DFT results

CdH₂P₂O₇ in C2/c, #15 by DFT-HSE06 -> calculated energy band gap 6.5 eV
LiGeSe₂ in P1̄, #2, P replacing Se (P_Se), 2i Wyckoff site with reduced coordinates (0.29, 0.78, 0.4) by DFT-HSE06 -> (0/-) acceptor level above the valence band 0.70 eV, (0/-) acceptor level below the conduction band 1.36 eV
CrMnPt₄Al₂ in P4/mmm, #123 by OFR2 (remark: not the ground state) -> density of states within about 0.2 eV of the Fermi energy 0.553 states/eV per atom, spin polarisation of the electronic states near the Fermi level 48.55 %, maximum site-projected spin moment 3.781 μB
DyPd2Sn in Fm-3m by DFT-r2SCAN -> modulus of rigidity (G) 23 GPa, elastic modulus 66 GPa
h-boron nitride, vacancy–H defect pair (V_N–Hᵢ) by DFT-HSE06 -> metastable (2+/+) double donor level above the valence band 1.55 eV, metastable (2+/+) double donor level below the conduction band 4.00 eV, metastable (+/0) donor level above the valence band 1.16 eV, metastable (+/0) donor level below the conduction band 4.39 eV
PbVO₃Cl in Pnma, #62 by r²SCAN and r²SCAN+rVV10 -> clamped-ion dielectric permittivity ε(∞) 5.21, ε0 − ε∞ 20.2, index of refraction (n) 2.28, birefringence δ 0.272, normal-incidence reflectivity from ε∞ 0.153, electronic polarizability αe 13.0 Å³ per formula unit
ordered Mg₀.₅Hg₀.₅Te₀.₁₂₅S₀.₁₂₅Se₀.₇₅ in Cm, #8 by DFT-r2SCAN -> calculated lowest direct band-gap energy E_dir 0.277 eV
Ag₂GeS₃ in Cmc2₁, #36 by r²SCAN's bands fitted to HSE06's (with spin-orbit coupling) -> band gap used in the calculation (HSE06 with spin-orbit coupling) 1.62 eV